First-principles data

DFT (r2SCAN) run on Ca₂RhPt₃Sn₄ (space group P4̄m2, tetragonal) (remark: metallic, and in good metals electrons carry most of the heat) finished: bulk over shear modulus = 4.49, longitudinal sound speed = 3.70 km/s, transverse sound speed = 1.53 km/s, mean sound speed = 1.74 km/s, Debye temperature = 185 K, minimum lattice thermal conductivity = 0.48 W/(m K)
DFT (r2SCAN) run on InTi4N3 (space group P63/mmc), (10-12) surface finished: work function = 3.3 eV
DFT (r2SCAN) run on Ba₄NpN₅ (space group I4, tetragonal) finished: energy above hull = 0.0 meV/atom, cohesive energy = 4.59 eV/atom, density = 6.96 g/cm³, formation energy with spin-orbit coupling = -0.971 eV/atom
r2SCAN+rVV10 run on C₂H₁₈CdN₂O₁₂S₂ (space group P1̄, triclinic) finished: electron density of states mass = 0.84 m_e, effective density of conduction states at 300 K = 1.9e+19 per cm³, distance to the next conduction band = 2.19 eV, hole mass = 8.0 m_e, hole density of states mass = 9.1 m_e, effective density of valence states at 300 K = 6.9e+20 per cm³
r2SCAN with spin–orbit coupling run on Ca₆Ge₂O (space group Fm3̄m, cubic), hole transport (remark: The undoped crystal's own electrons and holes change the coefficient by 10 μV/K or more up to 10¹⁹ per cm³ at 600 K and up to 10²⁰ at 900 K, and the second set's often at heavier doping and lower temperature too. Those values, of which some even have their sign reversed, hang on the gap, and on giving electrons and holes the same relaxation time. r2SCAN usually makes a gap too narrow. HSE06 gives these bands a gap of 0.79 eV) finished: highest power factor over relaxation time (300 K) = 23 ×10¹⁰ W/(m K² s), highest power factor over relaxation time (600 K) = 33 ×10¹⁰ W/(m K² s), highest power factor over relaxation time (900 K) = 39 ×10¹⁰ W/(m K² s)
r2SCANh run on AgScSe₂ (space group I4̄2d, tetragonal) finished: calculated band gap = 2.5 eV
DFT (r2SCAN) run on Na2LiAlH6 (space group Fm-3m) finished: net magnetic moment = 0.0 μB per atom
DFT (r2SCAN) run on ZrPdCuSi₂ (space group I4̄m2, tetragonal) finished: electrons per atom (filled shells, Si 3p) = 3.1, band centre from the Fermi level (filled shells, Si 3p) = -4.25 eV
DFT (r2SCAN) run on RbCdPO₄ (space group P2₁/m, monoclinic) finished: energy above hull = 0.0 meV/atom, cohesive energy = 4.55 eV/atom, density = 4.43 g/cm³
DFT (r2SCAN) run on CrPd₉Al₂ (space group P4/mmm, tetragonal) finished: states at the Fermi level per eV per atom of its element (Cr 3d) = 1.00, states at the Fermi level per eV per atom of its element (Pd 4d) = 0.75, states at the Fermi level per eV per atom of its element (Al 3p) = 0.12
MACE-MPA-0 (machine-learned potential) run on ZrTiNi2Ge4 (space group P4mm), at 10 GPa finished: lowest optical phonon at the zone centre (negative if imaginary) = 97.99 cm⁻¹
DFT (r2SCAN) run on CaCo₄Ge₆ (space group I4̄2m, tetragonal) finished: field gradient Vzz (Ca) = 3.61 ×10²¹ V/m², field gradient's asymmetry (Ca) = 0.00, quadrupole coupling size (Ca) = 3.56 MHz, highest NQR line (Ca) = 0.763 MHz, field gradient Vzz (Co) = -3.72 ×10²¹ V/m², field gradient's asymmetry (Co) = 0.73
hybrid DFT (HSE06) run on TmP₅ (space group P2₁/m, monoclinic) finished: undoped Seebeck coefficient with scattering by density of states (600 K) = -314 μV/K, undoped Seebeck coefficient with scattering by density of states (900 K) = -302 μV/K
r2SCAN with HSE06 band edges run on ZrSi₂O₆ (space group C2/c, monoclinic), Zr vacancy (remark: further charges may be stable) finished: unpaired electrons (charge +2) = 0.00, unpaired electrons (charge +1) = 1, unpaired electrons (charge 0) = 0.00, unpaired electrons (charge -1) = 1, unpaired electrons (charge -2) = 0.00, unpaired electrons (charge -3) = 1
hybrid DFT (HSE06) run on zinc-blende AlAs finished: net magnetic moment = 0.0 μB per atom
SevenNet-0 (machine-learned potential) run on PbCdSn2Se4 (space group Pmmm), +1.12% shear strain between [100] and [010] (remark: without LO-TO splitting) finished: highest zone-center phonon frequency = 141 cm⁻¹